{"compound": "Ag₃NpBr₈", "space_group": "R3̄m", "method": "r²SCAN+rVV10", "E above hull [meV atom⁻¹]": 5, "E_coh per atom [eV atom⁻¹]": 3.09, "DOS at EF [per eV per atom]": 0.60, "bare Sommerfeld coefficient [mJ/(mol K²)]": 17.0, "crystal density [g/cm^3]": 5.73, "formation energy E_f calculated with spin–orbit coupling (SOC) [eV atom⁻¹]": -0.892}
{"compound": "YAg2Zn2", "space_group": "I4/mmm", "method": "r²SCAN", "E above hull [meV atom⁻¹]": 72, "E_coh per atom [eV atom⁻¹]": 2.81, "DOS at EF [per eV per atom]": 0.48, "bare Sommerfeld coefficient [mJ/(mol K²)]": 5.65, "crystal density [g/cm^3]": 7.53}
{"compound": "TlYbInTe3", "space_group": "Cmcm", "method": "r²SCAN+rVV10", "E above hull [meV atom⁻¹]": 54, "E_coh per atom [eV atom⁻¹]": 3.34, "DOS at EF [per eV per atom]": 0.47, "bare Sommerfeld coefficient [mJ/(mol K²)]": 6.66, "crystal density [g/cm^3]": 7.24, "formation energy E_f calculated with spin–orbit coupling (SOC) [eV atom⁻¹]": -0.845}
{"compound": "Fe₂Zn", "space_group": "Cmcm", "method": "r²SCAN", "E above hull [meV atom⁻¹]": 42, "E_coh per atom [eV atom⁻¹]": 3.57, "DOS at EF [per eV per atom]": 0.42, "bare Sommerfeld coefficient [mJ/(mol K²)]": 2.94, "crystal density [g/cm^3]": 8.07}
{"compound": "CaEuAuBi", "space_group": "F-43m", "method": "r²SCAN+rVV10", "E above hull [meV atom⁻¹]": 44, "E_coh per atom [eV atom⁻¹]": 3.69, "DOS at EF [per eV per atom]": 0.06, "bare Sommerfeld coefficient [mJ/(mol K²)]": 0.60, "crystal density [g/cm^3]": 8.96, "formation energy E_f calculated with spin–orbit coupling (SOC) [eV atom⁻¹]": -0.931}
{"compound": "TiIr₂Pd", "space_group": "P4/mmm", "method": "r²SCAN", "E above hull [meV atom⁻¹]": 81, "E_coh per atom [eV atom⁻¹]": 6.42, "DOS at EF [per eV per atom]": 0.49, "bare Sommerfeld coefficient [mJ/(mol K²)]": 4.60, "crystal density [g/cm^3]": 15.57, "formation energy E_f calculated with spin–orbit coupling (SOC) [eV atom⁻¹]": -0.660}
{"compound": "Sc₂HfSb₃", "space_group": "I4/mmm", "method": "r²SCAN+rVV10", "E above hull [meV atom⁻¹]": 48, "E_coh per atom [eV atom⁻¹]": 4.84, "DOS at EF [per eV per atom]": 0.33, "bare Sommerfeld coefficient [mJ/(mol K²)]": 4.62, "crystal density [g/cm^3]": 7.11, "formation energy E_f calculated with spin–orbit coupling (SOC) [eV atom⁻¹]": -0.924}
{"compound": "Tl5Sn3Cl12", "space_group": "P-62m", "method": "r²SCAN+rVV10", "E above hull [meV atom⁻¹]": 76, "E_coh per atom [eV atom⁻¹]": 3.07, "DOS at EF [per eV per atom]": 0.38, "bare Sommerfeld coefficient [mJ/(mol K²)]": 17.8, "crystal density [g/cm^3]": 4.95, "formation energy E_f calculated with spin–orbit coupling (SOC) [eV atom⁻¹]": -1.123}
{"compound": "Hf₄Nb₂Ga₃C₃", "space_group": "C2/c", "method": "r²SCAN", "E above hull [meV atom⁻¹]": 13, "E_coh per atom [eV atom⁻¹]": 6.59, "DOS at EF [per eV per atom]": 0.34, "bare Sommerfeld coefficient [mJ/(mol K²)]": 9.6, "crystal density [g/cm^3]": 10.21, "formation energy E_f calculated with spin–orbit coupling (SOC) [eV atom⁻¹]": -0.788}
{"compound": "Mn₂FeRh", "space_group": "I4̄m2", "method": "r²SCAN", "E above hull [meV atom⁻¹]": 98, "E_coh per atom [eV atom⁻¹]": 4.34, "DOS at EF [per eV per atom]": 0.46, "bare Sommerfeld coefficient [mJ/(mol K²)]": 4.36, "crystal density [g/cm^3]": 8.24}
{"compound": "LaScIn", "space_group": "P4/nmm", "method": "r²SCAN", "E above hull [meV atom⁻¹]": 6, "E_coh per atom [eV atom⁻¹]": 3.94, "DOS at EF [per eV per atom]": 0.46, "bare Sommerfeld coefficient [mJ/(mol K²)]": 3.24, "crystal density [g/cm^3]": 5.48}
{"compound": "YbAl₃CmO₇", "space_group": "Cmm2", "method": "r²SCAN", "E above hull [meV atom⁻¹]": 24, "E_coh per atom [eV atom⁻¹]": 6.39, "DOS at EF [per eV per atom]": 0.27, "bare Sommerfeld coefficient [×10⁻⁴ k_B/K per atom]": 0.76, "crystal density [g/cm^3]": 6.64, "net magnetic moment [μB per formula unit]": 0.00}
{"compound": "RuO₃", "space_group": "P6₃22", "method": "r²SCAN", "E above hull [meV atom⁻¹]": 79, "E_coh per atom [eV atom⁻¹]": 4.53, "DOS at EF [per eV per atom]": 0.33, "bare Sommerfeld coefficient [mJ/(mol K²)]": 3.12, "crystal density [g/cm^3]": 5.91}
{"compound": "monoclinic Nb₆C₅", "space_group": "C2/m", "method": "r²SCAN", "E above hull [meV atom⁻¹]": 0.0, "E_coh per atom [eV atom⁻¹]": 7.67, "DOS at EF [per eV per atom]": 0.36, "bare Sommerfeld coefficient [mJ/(mol K²)]": 9.3, "crystal density [g/cm^3]": 7.63}
{"compound": "La₄YMg₃", "space_group": "P4/mmm", "method": "r²SCAN", "E above hull [meV atom⁻¹]": 22, "E_coh per atom [eV atom⁻¹]": 3.20, "DOS at EF [per eV per atom]": 0.80, "bare Sommerfeld coefficient [mJ/(mol K²)]": 15.12, "crystal density [g/cm^3]": 4.54}
{"compound": "SrIr2GaSn", "space_group": "P4/nmm", "method": "r²SCAN", "E above hull [meV atom⁻¹]": 28, "E_coh per atom [eV atom⁻¹]": 5.00, "DOS at EF [per eV per atom]": 0.38, "bare Sommerfeld coefficient [mJ/(mol K²)]": 4.50, "crystal density [g/cm^3]": 10.61, "formation energy E_f calculated with spin–orbit coupling (SOC) [eV atom⁻¹]": -0.549}